First-principles data

zinc-blende ZnSe
functional: GW (G0W0 from PBE)
calculated E_gap: 2.4 eV
experimental value: band gap 2.7 eV (p-type)

Na₃TaO₄ (space group #15)
functional: HSE06
calculated E_gap: 6.3 eV

Li₂Zn(CO₃)₂ (space group #2)
functional: HSE06
calculated E_gap: 6.2 eV

α-PbO2-type MgH₂
functional: HSE06
calculated E_gap: 4.7 eV

cubic TiS₂ (space group #227)
functional: r2SCAN
calculated E_gap: 0.0 eV
experimental value: TiS2 (1T, P-3m1): band gap 0.17 eV

VMnB₂ (space group #11)
functional: r2SCAN
calculated E_gap: 0.0 eV

cubic Cs₃Sb
functional: DD-r2SCANH with spin-orbit coupling
calculated E_gap: 1.9 eV
experimental value: band gap 1.6 eV (DO3)

CsKCl2F2 (space group P4/mmm)
functional: DD-r2SCANH with spin-orbit coupling
calculated E_gap: 6.3 eV